Computed values

Compound; Space group; Theory; Magnetic moment [μB per formula unit]
monoclinic HfU₂Rb₂Se₆; C2/m; r2SCAN+rVV10; 0.00
cubic Ir₂MnSi; Fm3̄m; DFT (PBEsol); 4.96